DFT results

PET-OMat-S (machine-learned potential) gives rhombohedral Cr4Mo (space group #166) a C44 of 125.0 GPa, a Poisson's ratio from the Hill-averaged bulk and shear moduli of 0.285, a longitudinal sound velocity vl (polycrystalline) of 6.628 km/s, a transverse elastic wave velocity in the polycrystal of 3.637 km/s and a Debye temperature from elastic wave velocities of 520.2 K.
r²SCAN predicts that tetragonal LaRh2Si2 (space group #139) has a n(Si 3p) per atom summed over filled states of 2.7 and a mean energy of the filled silicon 3p states measured from the Fermi level of -3.76 eV.